Computed values

La4Zn3Sn (R-3m) | DFT (r2SCAN) | mean Bader charge (La) 1.18 e | mean Bader charge (Zn) -1.03 e | mean Bader charge (Sn) -1.60 e
niobium oxide NbO2 (P2_1/c, no. 14), (010) slab, terminated by O over O and Nb | DFT (r2SCAN) | surface energy 1.19 J/m2
CuAl3As2Se2 (P-4m2, no. 115) | DFT (r2SCAN) | electrons per atom (filled shells, Cu 3d) 9.8 | band centre from the valence band top (filled shells, Cu 3d) -1.54 eV | electrons per atom (filled shells, Al 3p) 1.7 | electrons per atom (filled shells, As 4s) 1.4 | band centre from the valence band top (filled shells, As 4s) -11.53 eV | electrons per atom (filled shells, As 4p) 3.9
AgInTeSe (I2_12_12_1, no. 24) | AMSET without the carriers' screening of phonons (r2SCAN's bands fitted to HSE06's, with spin-orbit coupling) | mobility of holes at 600 K by AMSET 26 cm²/(V s) | peak power factor with holes at 600 K by AMSET 13.6 μW/(cm K²) | Seebeck coefficient with 10¹⁹ holes per cm³ at 600 K by AMSET 387 μV/K | peak figure of merit with holes at 600 K for an assumed lattice 0.57 | mobility of holes at 600 K by AMSET along the second-best axis 26 cm²/(V s) | rate at which polar phonons scatter holes in the pure crystal at 600 K 88.4 per ps
CrPSe3 (C2/m, no. 12) | r2SCAN+rVV10 | barrier to sliding 2.87 meV/Å² | barrier to sliding, at the harder gap if there are two 2.87 meV/Å²
intermetallic Zr6Co2Au (Immm, no. 71) | DFT (r2SCAN) | nearest neighbours (Co–Co) 2.52 Å | nearest neighbours (Zr–Co) 2.55 Å | nearest neighbours (Zr–Au) 2.85 Å
intermetallic HfPd14Al (P4/mmm, no. 123) | DFT (r2SCAN) | resistivity times mean free path along worst axis 13.3 ×10⁻¹⁶ Ω m²
intermetallic ScNb3Mn8 (Cm, no. 8) | DFT (r2SCAN) | bulk modulus 93 GPa